Compound & Space group & Theory & Result \\
\hline
Ni6GaAl & P4/mmm & r²SCAN & quadrupole coupling size (Al) 0.285 MHz; highest NQR line (Al) 0.085 MHz \\
Na3ScCr2Te6 & C2/m & r²SCAN+rVV10 & magnetic moment 0.0 μB/atom \\
Hf2SiGeO8 & I-4m2 & HSE06 & calculated band gap 7.0 eV \\
Gd2OS2 & P21/c & r²SCAN & gap slope with pressure -9.1 meV/GPa; calculated gap slope with log volume 0.84 eV; calculated least direct gap slope with log volume 0.77 eV; log moment slope with log volume 0.01; hydrostatic bulk modulus 91.8 GPa \\